DFT results

formula	symmetry	functional	result
InGaBi2O8	P-1	MACE-MPA-0 (machine-learned potential)	unit cell volume (12 atoms) 160.4 Å³; volume per atom 13.37 Å³
Sc2In2SbTe3	Imm2	DFT-PBEsol	cell volume 449.2 Å³; number of formula units Z 2